Formula  Space group  Theory  ΔE$_{f}$(RPA) − ΔE$_{f}$(DFT) [eV/atom]
TiCoPt  P4/nmm  derived from r2SCAN and from the RPA on formation and cohesion (on r2SCAN's orbitals)  0.12